Formula & Symmetry & System & Method & Result \\
\hline
ThV2O6 & Cmmm & - & r²SCAN+U & highest magnetic moment on any atom 0.86 μ_B; magnetisation μ0M 0.21 T; modulus of the electron spin polarization P(EF) 100 %; magnetic energy difference ΔE = E_other − EFM (lowest-energy other order) 6 meV per magnetic atom \\
NbRuRhCu & P4mm & on the lattice of NbRuRhAl & WC & electronic DOS in a window of about ±0.2 eV centered on the Fermi energy 0.645 states/eV per atom; mean Fermi velocity ⟨vF⟩ 3.484 10⁵ m/s \\
La2BeNiO5 & Imma & - & r²SCAN+U & mass density 6.54 g/cm³ \\
HfBeB & Pmmm & - & PBEsol with the coupling to phonons & Sommerfeld coefficient 4.39 mJ/(mol K²) \\
TmNi2Sn & P63/mmc & - & DFT (r2SCAN) & V/N 17 Å3/atom \\
TlScF4 & C2/c & - & r²SCAN+rVV10 & mass density 5.71 g/cm³; formation energy with respect to competing phases 3 meV per atom; cohesive energy Ec 5.21 eV atom⁻¹ \\
TiSSe & P3m1 & ultrathin sheet, 3 layers & DFT (LDA) & energy of cleavage 0.3 J/m2 \\
Cs2AgGaF6 & R-3m & - & hybrid DFT (HSE06) & calculated lowest direct bandgap 4.96 eV \\
Nb2WCN2 & P-6m2 & - & DFT (PBEsol) & in-plane ρ0 × λ (⊥ c) 17.21 10⁻¹⁶ Ω m²; product of resistivity and electron mean free path along the c direction 140.6 10⁻¹⁶ Ω m²; Poisson's ratio (Hill) 0.246; longitudinal wave velocity of the polycrystalline aggregate 7.587 km/s; transverse elastic wave velocity in the polycrystal 4.401 km/s; Debye characteristic temperature from elastic data 661.5 K \\
Li3Be2B & R-3m & - & DFT (r2SCAN) & mass density 0.90 g/cm³; cohesive energy Ec 3.01 eV atom⁻¹; total DOS at the Fermi energy 0.30 per eV per atom \\
Cs13S2 & R-3 & - & DFT (r2SCAN) & V/N 90 Å3/atom \\
strontium triarsenide & C2/m & - & DFT (r2SCAN) & formation energy per atom -0.7 eV atom⁻¹ \\